DFT results

Task: estimate the r2SCAN+rVV10 with HSE06 band edges result for a Te antisite on the Pt site (TePt) in PtTeSe4 [C2/m, no. 12] (growth conditions most conducive to defect formation) (remark: further charges may be stable; Its formation energy is below zero at every Fermi level, so either the crystal takes up this defect in bulk, or a competing phase that would limit it isn't listed).
Answer: E_form (E_F at midgap) -0.13 eV

Task: estimate the r2SCAN with HSE06 band edges result for La on Sr's site in Sr2BN2F [Pnma] (site 4c at 0.03 0.25 0.16, in the growth that favours it most).
Answer: E_form (E_F at midgap) -0.35 eV

Q: What does r2SCAN with HSE06 band edges give for a native Ga interstitial (Ga_i) in α-GaPO4 (growth conditions most conducive to defect formation) (remark: further charges may be stable)?
A: The E_form (E_F at midgap) is 2.46 eV.

Q: What does r2SCAN+rVV10 with HSE06 band edges give for a Mg antisite on the Al site (MgAl) in Mg2Al2S5 [P-3m1, no. 164] (growth conditions most conducive to defect formation) (remark: further charges may be stable)?
A: The E_form (E_F at midgap) is -0.35 eV.

Q: What does r2SCAN with HSE06 band edges give for Li replacing Y (LiY) in bixbyite Y2O3 (8a (0, 0, 0), allowed μ_i giving the lowest defect ΔH_f)?
A: The E_form (E_F at midgap) is 1.00 eV.

Q: What does r2SCAN with HSE06 band edges give for Ni replacing Al (NiAl) in BaAl2O(BO3)2 [R32, no. 155] (growth conditions most conducive to defect formation)?
A: The E_form (E_F at midgap) is 1.47 eV.

Task: estimate the r2SCAN with HSE06 band edges result for P on N's site in 4H-AlN [P63mc] (site 2a at 0 0 0.31, in the growth that favours it most).
Answer: E_form (E_F at midgap) 2.71 eV

Q: What does r2SCAN+rVV10 with HSE06 band edges give for a missing S atom (VS) in TlBiS2 [R-3m, no. 166] (growth conditions most conducive to defect formation) (remark: further charges may be stable)?
A: The E_form (E_F at midgap) is 0.89 eV.

Q: What does r2SCAN with HSE06 band edges give for F replacing Se (FSe) in GeIrSe [P21, no. 4] (2a (0.34, 0.26, 0.94), allowed μ_i giving the lowest defect ΔH_f)?
A: The E_form (E_F at midgap) is 1.60 eV.

Q: What does r2SCAN with HSE06 band edges give for Al replacing Si (AlSi) in SiP2O7 [P63/m, no. 176] (growth conditions most conducive to defect formation) (remark: further charges may be stable)?
A: The E_form (E_F at midgap) is -0.47 eV.

Q: What does r2SCAN with HSE06 band edges give for a Hf antisite on the Sr site (HfSr) in orthorhombic perovskite SrHfO3 [Pnma, no. 62] (growth conditions most conducive to defect formation)?
A: The E_form (E_F at midgap) is -1.27 eV.

Q: What does r2SCAN+rVV10 with HSE06 band edges give for N on Te's site in AgCuAl2Te4 [I-42m] (in the growth that favours it most)?
A: The E_form (E_F at midgap) is 2.60 eV.

Q: What does r2SCAN with HSE06 band edges give for N replacing P (NP) in black ZnP2 (lattice site 4e (0.08, 0.74, 0.89), growth environment where the defect forms most readily)?
A: The E_form (E_F at midgap) is 1.33 eV.

Task: estimate the r2SCAN with HSE06 band edges result for Au on Sn's site in rutile SnO2 [P42/mnm] (in the growth that favours it most) (remark: further charges may be stable).
Answer: E_form (E_F at midgap) 2.73 eV

Q: What does r2SCAN with HSE06 band edges give for Al on Cu's site in AgCuAl2Se4 [I-42m] (in the growth that favours it most) (remark: further charges may be stable)?
A: The E_form (E_F at midgap) is 1.31 eV.

Q: What does r2SCAN+rVV10 with HSE06 band edges give for an As antisite on the In site (AsIn) in In2AsP [P-4m2, no. 115] (growth conditions most conducive to defect formation) (remark: further charges may be stable)?
A: The E_form (E_F at midgap) is 1.30 eV.

Q: What does r2SCAN+rVV10 with HSE06 band edges give for a native Te interstitial (Te_i) in MgCdTe2 [Pmc21, no. 26] (growth conditions most conducive to defect formation) (remark: further charges may be stable)?
A: The E_form (E_F at midgap) is 1.55 eV.

Task: estimate the r2SCAN with HSE06 band edges result for an As antisite on the Ga site (AsGa) in chalcopyrite Ga2AsP (growth conditions most conducive to defect formation).
Answer: E_form (E_F at midgap) 1.78 eV

Q: What does r2SCAN+rVV10 with HSE06 band edges give for O replacing Sb (OSb) in ZnSnSb2 [I-42d, no. 122] (growth conditions most conducive to defect formation)?
A: The E_form (E_F at midgap) is 2.03 eV.

Task: estimate the r2SCAN+rVV10 with HSE06 band edges result for Ba replacing K (BaK) in K2TeI6 [P21/c, no. 14] (host decomposition products as atomic reservoirs) (remark: further charges may be stable).
Answer: E_form (E_F at midgap) 0.31 eV

Q: What does r2SCAN with HSE06 band edges give for Se on As's site in CuGa2AsSe2 [I-4m2] (in the growth that favours it most)?
A: The E_form (E_F at midgap) is 0.37 eV.

Task: estimate the r2SCAN with HSE06 band edges result for Mg replacing Al (MgAl) in YAG (Y3Al5O12) [Ia-3d, no. 230] (16a (0, 0, 0), allowed μ_i giving the lowest defect ΔH_f).
Answer: E_form (E_F at midgap) -0.08 eV

Q: What does r2SCAN+rVV10 with HSE06 band edges give for La replacing Ba (LaBa) in Ba4SeS3 [Cmmm, no. 65] (4g site at (0.24, 0, 0), under growth conditions most favorable to the defect) (remark: further charges may be stable)?
A: The E_form (E_F at midgap) is -1.11 eV.

Q: What does r2SCAN+rVV10 with HSE06 band edges give for V on Cu's site in Cu2Ga2Te3S [C2] (in the growth that favours it most)?
A: The E_form (E_F at midgap) is 1.83 eV.